HSE06 predicts that ScMnPt2 (I4/mmm) (on the lattice of TiMnPt2) has an electronic density of states near the Fermi level (within about 0.2 eV) of 0.250 states/eV per atom, a degree of spin polarisation around E_F of -13.35 % and a largest on-site spin moment of 4.341 Bohr magnetons. r2SCAN+rVV10 predicts that ScInTe₃ (scandium indium telluride) (R3m) has an energy cost of exfoliation per unit area (ΔE_exf) of 22.8 meV Å⁻². HSE06 predicts that AgPd₂F₆ (silver palladium fluoride) (C2/m) has a theoretical E_gap of 1.45 eV. r2SCAN+rVV10 with HSE06 band edges predicts that Sb_Ge in K₂GeSe₃ (P-1) has a (+1/0) defect level above the top of the valence band of 1.09 eV, a (+1/0) defect level below the bottom of the conduction band of 1.58 eV, a (0/-1) defect level above the top of the valence band of 1.49 eV and a (0/-1) defect level below the bottom of the conduction band of 1.18 eV. PET-OMat-S (machine-learned potential) predicts that intermetallic TiFe₃Al₂ (P4/mmm) has a volume of 12.3 Å3/atom. rSCAN gives intermetallic ZrCoCuZn (F-43m) a volume of 14.5 Å3/atom. PBEsol+D3(BJ) predicts that Rb₂SCl₆ (Fm-3m) (ε_[111] = +0.5%, uniaxial) has a lowest ω_opt(Γ) (< 0 if imaginary) of 61.62 cm^-1, a mean high-frequency relative permittivity of 4.075, a directionally averaged long-wavelength refractive index of 2.019 and a birefringence Δn (n_e − n_o) of -0.007. r²SCAN predicts that Sc₄BiSb₂Se (P2/m) has an imaginary part of the interband dielectric function at 3 eV of 12 and an imaginary part of the interband dielectric function at 5 eV of 7.1. r²SCAN gives YCuSnS3 (Ama2) a K_0 of 43 GPa. r²SCAN gives Mg₂ZrO₄ (magnesium zirconium oxide) (C2/m) an E above hull of 97 meV per atom, an E_coh of 6.13 eV/atom and a density of 3.75 g/cc. r2SCAN+rVV10 gives C₁₂H₃₀N₄O₄ (P-1) an E above hull of 61 meV per atom, an E_coh of 4.25 eV/atom and a density of 1.29 g/cc. r2SCAN+rVV10 predicts that C₄H₁₂AlF₅N₁₀ (Fdd2) has an enthalpy of formation of -0.86 eV/atom. r²SCAN predicts that ZrPS (P4/nmm) has a wavelength of the reflectance dip of 470 nm and a minimum reflectance of the dip of 37 %. r2SCAN+rVV10 gives Ge₂AsS₂ (C2/m) a partial DOS of Ge 4s states at E_F per eV and Ge atom of 0.098, a partial DOS of Ge 4p states at E_F per eV and Ge atom of 0.096, a partial DOS of As 4s states at E_F per eV and As atom of 0.006, a partial DOS of As 4p states at E_F per eV and As atom of 0.079 and a partial DOS of S 3p states at E_F per eV and S atom of 0.19. r²SCAN gives tin-119 Mössbauer spectra of intermetallic Sr₂GaSn (P2₁/m) a Sn isomer shift relative to CaSnO₃ or SnO₂ of 1.90 mm/s, a ΔE_Q(Sn) of -0.49 mm/s, a main component V_zz of the EFG tensor at Sn of 5.75 ×10²¹ V/m² and a quadrupole asymmetry parameter for tin of 0.35. r2SCAN+rVV10 gives FrLiMgPo₂ (I-4m2) a Li–Po nearest-neighbor distance of 2.90 Å, a Mg–Po nearest-neighbor distance of 2.90 Å and a Fr–Po nearest-neighbor distance of 4.08 Å. PBEsol gives Na₂CdSnS₄ (sodium cadmium tin sulfide) (I-4) (shear strain of +1.12% between the [110] and [001] directions) a lowest ω_opt(Γ) (< 0 if imaginary) of 67.38 cm^-1, a mean high-frequency relative permittivity of 4.632 and a directionally averaged long-wavelength refractive index of 2.152. r2SCAN+rVV10 predicts that Na3Nd2TbSe6 (C2/m) has a density-of-states mass of conduction electrons of 1.3 m_e, an effective density of states at the conduction band edge at room temperature of 3.5e+19 cm⁻³, an energy difference between the first and second conduction bands of 0.37 eV, a hole mass of 1.1 m_e, a density-of-states mass m_d* for holes of 2.4 m_e and a 300 K effective density of valence-band states N_V of 9.4e+19 cm⁻³. r²SCAN predicts that iridarsenite (IrAs2) (P21/c) has a density-of-states mass of conduction electrons of 1.3 m_e, an effective density of states at the conduction band edge at room temperature of 3.8e+19 cm⁻³, an energy difference between the first and second conduction bands of 0.88 eV, a hole mass of 0.39 m_e, a density-of-states mass m_d* for holes of 1.0 m_e and a 300 K effective density of valence-band states N_V of 2.6e+19 cm⁻³. r²SCAN gives AuInP₂ (gold indium phosphide) (C2/m) an imaginary part of the interband dielectric function at 0.5 eV of 20, an imaginary part of the interband dielectric function at 0.75 eV of 20, an imaginary part of the interband dielectric function at 1 eV of 16, an imaginary part of the interband dielectric function at 1.25 eV of 16, an imaginary part of the interband dielectric function at 1.5 eV of 20 and an imaginary part of the interband dielectric function at 2 eV of 20. r²SCAN gives intermetallic LaPd₃Ga₂ (P6/mmm) a ρλ along the worst axis of 20.1 ×10⁻¹⁶ Ω m². r2SCAN+U shifted to the HSE06 gap predicts that GdFeO₄ (gadolinium iron oxide) (I4₁/amd) has a refractive index at 589 nm (E ⊥ c) of 3.44 and a RI at 589 nm (along c) of 4.00. r2SCAN+rVV10 predicts that C₆H₅Cl₂N (P2₁/c) has a m_e*[010] of 2.4 m_e and an effective electron mass at 11° to the ab-plane normal of 9.2 m_e. r2SCAN+rVV10 gives C₁₀H₈AgN₃O₂ (P2/c) a second-order elastic constant C44 of 3.4 GPa, a second-order elastic constant C55 of 12.0 GPa, a second-order elastic constant C66 of 3.0 GPa, a second-order elastic constant C15 of 0.0 GPa, a second-order elastic constant C25 of 3.4 GPa and a second-order elastic constant C35 of 34.8 GPa. r²SCAN predicts that intermetallic CrRuRhGa (F-43m) has an intraband plasma frequency of 0.28 eV and a v_F,rms of 1.73 ×10⁵ m/s. r²SCAN predicts that K₂BaSb₂O₇ (I4/mmm) has a volume of 14.7 Å3/atom. r2SCAN+rVV10 gives GdAg₁₆In₁₄GaSe₁₆S₁₆ (P1) (remark: the magnetic order is undecided) a net magnetization of 0.11 μB/atom. bond-order (force field) predicts that zinc telluride (P6₄22) (shear strain of +2.25% between the [0001] and [1-100] directions) (remark: doubtful: it relaxed to a cell whose proportions differ from the given one's by over 8%) has a lowest ω_opt(Γ) (< 0 if imaginary) of 35.20 cm^-1. r²SCAN predicts that Va_Cu⁰ in intermetallic Sc₂CuGa₂ (C2/m) (30-atom supercell, referenced to the pure elements) has a formation enthalpy of 1.51 eV. HSE06 gives Nᵢ⁰ in Cu₅Si₂S₇ (C2) (28-atom supercell, referenced to the pure elements) (remark: doubtful: it includes the strain energy of another functional's geometry) a formation enthalpy of 2.34 eV. r²SCAN predicts that CdZnS2 (P-4m2) has a position of the strongest infrared absorption band of 244 cm^-1, an intensity of the strongest IR band of 711 km/mol, a total integrated IR intensity of 1116 km/mol and an ω_LO,max of 320 cm^-1. r²SCAN gives SrCaSi₃ (strontium calcium silicide) (Cmcm) a real dielectric function ε_1(633 nm) of -0.42 and an ε_2 at 633 nm of 4.9.